First-principles data

Compound, Symmetry, System, Method, Remark, Result, experiment
RuCo₂Al₃, P4/mmm, "Mn_Ru center, substitution level 1/4", vdW-DF-cx, -, mean density of states in a window of roughly ±0.4 eV centred on EF 0.525 states/eV per atom; spin polarization around the Fermi energy -13.92 %; M_tot per cell 2.825 μB; largest on-site spin moment 2.717 μB, -
Li₂HgGeS₃Se, Cm, -, AM05, doubtful, reciprocal of the direction-averaged inverse hole effective mass 1.083 m_e, -
amorphous (SnO₂)₀.₇₂(HfO₂)₀.₂₈, -, -, r2SCAN, a learned potential made the glass, dielectric constant κ (static) 16.615, -
Ni(111) on an YF₃(010) substrate, -, -, r2SCAN+rVV10, this method failed a lab check: a work of adhesion's change between two substrates, "interfacial work of separation 0.48 J/m²; min(W_sep, 2γ_metal) 0.48 J/m²; equilibrium contact angle 144 deg", -
AgOF, P-1, -, HSE06, -, calculated minimum direct energy gap 2.04 eV, -
paracostibite (cobalt antimony sulfide), -, -, r2SCAN+rVV10, -, density 7.09 g/cm^3; decomposition energy (negative if stable) -28 meV per atom; cohesive energy (E_coh) 4.03 eV atom⁻¹, "density = 7.1 g/cm³ (paracostibite, X-ray density from cell)"
Sr3(BO3)P, P63/mmc, -, r2SCAN, -, "2p orbital population per B atom (occupied states) 1.0; boron 2p band centre (filled states only, valence band top at zero) -5.70 eV; 3p orbital population per P atom (occupied states) 4.9; phosphorus 3p band centre (filled states only, valence band top at zero) -0.56 eV; 2p orbital population per O atom (occupied states) 5.1; oxygen 2p band centre (filled states only, valence band top at zero) -4.14 eV", -
CsBeP, P4/nmm, -, r2SCAN+rVV10, -, unscreened free-carrier plasma energy ħω_p 1.22 eV; smallest principal value of unscreened ħω_p 0.66 eV; lowest volume plasmon energy Ep 9.11 eV; solar absorptance of an opaque sample 80 %; visible light transmittance of a 10 nm film 76 %; energy width ΔE of the hyperbolic window 0.00 eV, -
Cu₂HgSnSeS₃, Cm, Mg_Cu center, HSE06, further charges may be stable, (1+/0) thermodynamic transition level above the valence band edge 0.62 eV; (1+/0) thermodynamic transition level below the conduction band edge 0.00 eV, -
YZrPtPd, F-43m, -, vdW-DF2, -, mean density of states in a window of roughly ±0.2 eV centred on EF 0.925 states/eV per atom; average vF 3.829 10⁵ m/s, -
ordered Mg₀.₅Zn₀.₅Te, P-4m2, "V_Zn center, at the allowed chemical potentials that minimize its formation energy", r2SCAN+rVV10 with HSE06 band edges, further charges may be stable, ΔEf(q = +3) with the Fermi energy at the VBM 1.89 eV; ΔEf(q = +2) with the Fermi energy at the VBM 1.63 eV; ΔEf(q = 0) with the Fermi energy at the VBM 2.19 eV; ΔEf(q = -1) with the Fermi energy at the VBM 2.46 eV; ΔEf(q = -2) with the Fermi energy at the VBM 3.61 eV, -
YTaGa, P4/nmm, lattice fixed to that of ScTaGa, r2SCAN+rVV10, -, mean density of states in a window of roughly ±0.2 eV centred on EF 0.637 states/eV per atom, -
RbAuF₄ (rubidium tetrafluoroaurate), Immm, -, PBEsol, -, average high-frequency dielectric constant 2.528; static refractive index n(0) averaged over directions 1.590, -
CoPd₉Au₂, P4/mmm, -, r2SCAN, -, Co atomic magnetic moment μ(Co) 2.35 μB, -
YPd₃S₄, Pm-3n, -, r2SCAN, -, ΔEf -1.0 eV atom⁻¹, -
Cs₃Ag₂AcF₉, P-3m1, -, r2SCAN, -, resistivity–mean free path product along the worst axis 294 ×10⁻¹⁶ Ω m²; degree of spin polarization of the current -100 %, -